[GGA-PBE] β-Si3N4 (space group P63/m): conventional cell volume (Z = 2) = 148.9 Å³
[mBEEF] Zn₃Al (space group R-3m, no. 166): conventional cell volume (hexagonal axes) = 179.3 Å³, number of formula units Z = 3
[r²SCAN] K₃AuO₂ (space group P4₁2₁2, no. 92): conventional cell volume = 1024 Å³, number of atoms in the cell = 48, volume per atom = 21.34 Å³
[GGA-PBEsol] NbAsP (space group Cm, no. 8): conventional cell volume (24 atoms) = 399.8 Å³, volume per atom = 16.66 Å³